Computed values

At the PET-OMat-S (machine-learned potential) level, SrFe4Sb12 (space group Im-3) shows a unit cell volume of 779.7 Å³ and a number of formula units Z of 2.
At the DFT-r2SCAN level, hexagonal SiSn (space group P6_3/mmc, hexagonal) shows a unit-cell volume (4 atoms) of 89.98 Å³ and a volume per atom of 22.50 Å³.
At the DFT-r2SCAN level, K5BaNbAs4 (space group Cc) shows a conventional cell volume (44 atoms) of 1524 Å³ and a volume per atom of 34.63 Å³.
According to SevenNet-0 (machine-learned potential), tetragonal IrK2Cl2Br4 (space group I4/mmm, tetragonal) has a unit cell volume of 561.2 Å³, a number of atoms in the cell of 18 and a volume per atom of 31.18 Å³.
According to DFT-r2SCAN, MgCu2-type Pt2Nd has a conventional cell volume (24 atoms) of 466.1 Å³ and a volume per atom of 19.42 Å³.
According to DFT-r2SCAN, NiAs-type titanium monoselenide (space group P6_3/mmc, hexagonal) has a volume of the conventional unit cell (4 atoms) of 72.24 Å³.
According to DFT-PBEsol, hexagonal Co6NbW (space group P-6m2, hexagonal) has a unit cell volume (8 atoms) of 90.30 Å³ and a volume per atom of 11.29 Å³.
According to r²SCAN+rVV10, tetragonal ScYSb (space group I4/mmm, tetragonal) has a unit cell volume of 307.6 Å³ and a number of atoms in the cell of 12.
At the PET-MAD-S 1.6 (machine-learned potential) level, trigonal Sn2CaTe3 (space group P-3m1, trigonal) shows a unit cell volume of 196.3 Å³ and a number of atoms in the cell of 6.
At the PET-OMat-S (machine-learned potential) level, Ni8Si7Ge (space group R3) shows a cell volume V (hexagonal axes) of 559.1 Å³ and a number of formula units Z of 3.
At the DFT (LDA) level, trigonal Mg2Cd2SeTe3 (space group P3m1, trigonal) shows a unit cell volume (8 atoms) of 246.4 Å³.
According to DFT-r2SCAN, RhCuZn2 (space group Fm-3m) has a unit cell volume (16 atoms) of 206.6 Å³.
At the DFT-r2SCAN level, tetragonal V2InYO8 (space group I-4m2, tetragonal) shows a volume of the conventional unit cell of 306.5 Å³ and a number of formula units Z of 2.
At the MS0 level, orthorhombic Ge2CN4 (space group Aea2, orthorhombic) shows a volume of the unit cell of 402.5 Å³, a number of atoms in the cell of 28 and a volume per atom of 14.38 Å³.
According to r²SCANh, monoclinic GeSi2S6 (space group C2/c, monoclinic) has a cell volume V (Z = 4) of 820.8 Å³.
According to DFT-PBEsol, cubic HgBa (space group Pm-3m, cubic) has a unit cell volume (2 atoms) of 68.09 Å³.
According to PET-OMat-S (machine-learned potential), FePtNi (space group P3m1) has a unit cell volume (Z = 1) of 39.17 Å³.
According to DFT-PBE, Ba2Pt2Ge (space group Fdd2) has a unit cell volume (40 atoms) of 1062 Å³.
At the PET-OMAD-S (machine-learned potential) level, rhombohedral Mg2Sn2SeTe3 (space group R-3m, rhombohedral) shows a unit cell volume (hexagonal axes) of 646.7 Å³ and a number of formula units Z of 3.
At the DFT (LDA) level, monoclinic Ga2Cu2SeTe3 (space group C2, monoclinic) shows a unit cell volume (16 atoms) of 393.1 Å³ and a volume per atom of 24.57 Å³.
At the PET-OMat-S (machine-learned potential) level, tetragonal SnFe13Ge2 (space group P4/mmm, tetragonal) shows a volume of the unit cell (Z = 1) of 194.9 Å³.
At the r²SCAN+rVV10 level, rock salt magnesium selenide (space group Fm-3m, cubic) shows a volume of the unit cell (8 atoms) of 162.0 Å³ and a volume per atom of 20.25 Å³.
According to DFT-PBEsol, perovskite TiFeO3 (space group Pnma) (remark: not the ground state) has a unit cell volume of 196.2 Å³ and a number of atoms in the cell of 20.
At the DFT-HSE06 level, monoclinic niobium pentoxide (space group C2/m, monoclinic) shows a volume of the unit cell (14 atoms) of 248.8 Å³.
According to DFT-PBEsol, cubic InMgLi2 (space group Fm-3m, cubic) has a unit cell volume (16 atoms) of 291.3 Å³.
According to DFT-PBE, hexagonal Co3Hf3GeSi2 (space group P-62m, hexagonal) has a unit cell volume (9 atoms) of 132.7 Å³.
At the MACE-MPA-0 (machine-learned potential) level, orthorhombic MnLi2Br2Cl2 (space group Pmm2, orthorhombic) shows a unit cell volume of 318.4 Å³, a number of formula units Z of 2 and a volume per atom of 22.74 Å³.
According to DFT-r2SCAN, tetragonal CuMgBa (space group P4/nmm, tetragonal) has a unit cell volume of 182.2 Å³, a number of formula units Z of 2 and a volume per atom of 30.37 Å³.
At the r²SCAN+D3(BJ) level, HfCl4 (space group P2/c) shows a volume of the conventional unit cell of 268.4 Å³ and a number of formula units Z of 2.
At the DFT-r2SCAN level, hexagonal Pd3La (space group P6_3/mmc, hexagonal) shows a cell volume (8 atoms) of 150.3 Å³.
According to DFT-r2SCAN, tetragonal Pt6MoZn (space group P4/mmm, tetragonal) has a cell volume (8 atoms) of 120.0 Å³.
According to DFT-PBEsol, cubic AuCu3Te2 (space group I4_132, cubic) has a cell volume V of 889.4 Å³, a number of atoms in the cell of 48 and a volume per atom of 18.53 Å³.